First-principles data

* tetragonal Pt₂TaTi (space group P4/mmm, tetragonal): r2SCAN L* 81, redness (a*) 0.00, CIELAB b* (+ yellow, − blue) 8, chroma in the CIE L*a*b* colour space 8
* cubic CuPdSnTi (space group F4̄3m, cubic): r2SCAN L* 69, redness (a*) 11, CIELAB b* (+ yellow, − blue) -10, chroma in the CIE L*a*b* colour space 15